DFT results

According to r²SCAN+rVV10, Fr2KI3 in P-3m1 has a m_e* (∥ ab) of 0.34 m_0 and an electron mass parallel to the c-axis of 0.33 m_0.
According to r²SCAN, vaterite calcium carbonate in C2/c has an effective electron mass at 15° to the ab-plane normal of 2.0 m_0, a m_e*[010] of 2.1 m_0 and an electron effective mass in a direction tilted 15 degrees from the a axis of 3.1 m_0.
At the r²SCAN+U level, CaMoO3 in C2/c shows a m_e*[010] of 5.1 m_0, an electron mass 14° off the [101] direction of 5.8 m_0 and an electron mass 15° off the [10−1] direction of 8.5 m_0.
According to r²SCAN+rVV10, K3NdTb2Te6 in C2/m has a m_e*[010] of 0.41 m_0, an electron effective mass along the a axis of 0.41 m_0 and an electron effective mass perpendicular to the ab plane of 0.72 m_0.
At the r²SCAN+rVV10 level, C4H5N2O3P in P2_1/c shows an electron effective mass at 23° from the c axis of 2.5 m_0, a conduction-band effective mass 23° off the bc-plane normal of 3.5 m_0 and a m_e*[010] of 6.7 m_0.
According to r²SCAN+rVV10, C16H12FNO2S in P-1 has an effective electron mass along a direction 3° from [010] of 2.7 m_0, an electron mass 32° off the [101] direction of 29 m_0 and an electron mass 17° off the [10−1] direction of 34 m_0.
According to r²SCAN+U, BaSr2CrO5 in I4/mcm has a m_e* (∥ ab) of 5.8 m_0 and an electron mass parallel to the c-axis of 1.4 m_0.
At the r²SCAN+rVV10 level, C3H3N3O2 in P2_1/c shows a m_e*[010] of 1.7 m_0, a conduction-band effective mass 8° off the bc-plane normal of 3.8 m_0 and an electron effective mass at 8° from the c axis of 15 m_0.
At the r²SCAN level, Ga3Sn(BO3)4 in R32 shows a m_e* (∥ ab) of 4.6 m_0 and an electron mass parallel to the c-axis of 2.2 m_0.
At the r²SCAN+rVV10 level, Ac2HgO2S2 in P-3m1 shows a m_e* (∥ ab) of 0.58 m_0 and an electron mass parallel to the c-axis of 0.40 m_0.
At the r²SCAN level, AgIrF6 in C2/m shows a m_e*[010] of 4.4 m_0 and an effective electron mass at 22° to the ab-plane normal of 13 m_0.
According to r²SCAN, β-lutetium pyrosilicate has an electron effective mass in a direction tilted 18 degrees from the a axis of 0.47 m_0, an effective electron mass at 18° to the ab-plane normal of 0.50 m_0 and a m_e*[010] of 0.51 m_0.
According to r²SCAN, AuCrS2 in R-3m has a m_e* (∥ ab) of 0.75 m_0 and an electron mass parallel to the c-axis of 0.52 m_0.
According to r²SCAN+rVV10, orthorhombic acetic acid (C2H4O2) has an electron mass parallel to the c-axis of 7.3 m_0, a m_e*[010] of 8.9 m_0 and an electron effective mass along the a axis of 18 m_0.